Simulation summary

crystal & symmetry & theory & result \\
\hline
SiS2 & P2_1/c, #14 & r2SCAN+rVV10 & unit-cell volume (48 atoms) 1170 Å³ \\
CaLaY2S4 & P2/m, #10 & DFT (r2SCAN) & unit-cell volume 181.0 Å³; number of atoms in the cell 8 \\
SrCd2O3 & P-3m1, #164 & optPBE-vdW & unit-cell volume (6 atoms) 89.34 Å³; volume per atom 14.89 Å³ \\
YAl2 & Fd-3m, #227 & MS1 & unit-cell volume (24 atoms) 489.4 Å³ \\
Ba4SrHf5O15 & R-3m, #166 & DFT (r2SCAN) & unit-cell volume (hexagonal axes) 1084 Å³; number of formula units Z 3 \\
Sr2RhAgN & P4/mmm, #123 & DFT (PBEsol) & unit-cell volume 107.6 Å³; number of formula units Z 1 \\
NiCu2Sn4 & C2/m, #12 & PET-OMat-S (machine-learned potential) & unit-cell volume (Z = 2) 271.9 Å³ \\
zinc-blende BeS & F-43m & DFT (r2SCAN) & unit-cell volume 115.9 Å³; number of formula units Z 4 \\
Ca3LaSbTe3 & P4/mmm, #123 & DFT (r2SCAN) & unit-cell volume 267.8 Å³; number of atoms in the cell 8; volume per atom 33.47 Å³ \\
BaCaSn & P-1, #2 & hybrid DFT (HSE06) & unit-cell volume (6 atoms) 241.2 Å³ \\
Ti4InGeN2 & P-6m2, #187 & DFT (r2SCAN) & unit-cell volume 108.6 Å³; number of atoms in the cell 8; volume per atom 13.57 Å³ \\
PdPtCu6 & Fm-3m, #225 & EAM (force field) & unit-cell volume 388.4 Å³; number of atoms in the cell 32 \\
ScAlO3 & C2/c, #15 & DFT (PBE) & unit-cell volume (20 atoms) 194.0 Å³ \\
SrLa2Se2S2 & Fdd2, #43 & hybrid DFT (HSE06) & unit-cell volume 1441 Å³; number of formula units Z 8; volume per atom 25.74 Å³ \\
Nb5Pb2Te2 & I4/mmm, #139 & r2SCAN+rVV10 & unit-cell volume (Z = 2) 421.6 Å³ \\
C5H11NO2 & P2_1/c, #14 & r2SCAN+D3(BJ) & unit-cell volume (Z = 4) 624.9 Å³ \\